DFT results

RbLiMgSe2 (I-4m2, #119) by DFT-PBEsol → cell volume (10 atoms) 255.7 Å³
C16H12N2NiO8S4 (P-1) by r²SCAN+rVV10 → cell volume 470.8 Å³, number of formula units Z 1
Ru4Rh3 (P63/m) by DFT-r2SCAN → cell volume 190.1 Å³, number of atoms in the cell 14
BaIn3Bi4 (C2/m) by r²SCAN+rVV10 → cell volume 521.6 Å³, number of formula units Z 2
Fe2Ag3Ge (P6_3/mmc, #194) by SevenNet-l3i5 (machine-learned potential) → cell volume (Z = 2) 203.1 Å³
YNiHgSi2 (I-4m2, #119) by DFT (LDA) → cell volume 164.3 Å³, number of atoms in the cell 10
CoCrO4 (Pnma) by r²SCAN+U → cell volume (24 atoms) 299.3 Å³
InSnGeTe (R-3m, #166) by r²SCAN+rVV10 → cell volume (hexagonal axes) 769.0 Å³, number of atoms in the cell 24
Ti4AlC2S (P-6m2, #187) by DFT-r2SCAN → cell volume 105.8 Å³, number of atoms in the cell 8, volume per atom 13.22 Å³
AgMg2InSe4 (Pmn21) by DFT-r2SCAN → cell volume 434.2 Å³, number of formula units Z 2, volume per atom 27.14 Å³
chromium(II) fluoride (C2/m, #12) by DFT-PBE → cell volume (24 atoms) 397.0 Å³
SrNi2Ga2 (P4/nmm) by DFT-HSE06 → cell volume (Z = 2) 177.9 Å³, volume per atom 17.79 Å³
NaRuMo2O8 (C2/m, #12) by r²SCAN+U → cell volume (24 atoms) 350.4 Å³
Pb3Sn2S4Se (I4mm) by DFT-PBEsol → cell volume (20 atoms) 507.5 Å³
IrNiSi2 (Pmn21) by DFT (LDA) → cell volume 103.3 Å³, number of formula units Z 2
Ba2SrSbN (P4/mmm, #123) by r²SCAN+rVV10 → cell volume (Z = 1) 156.1 Å³, volume per atom 31.21 Å³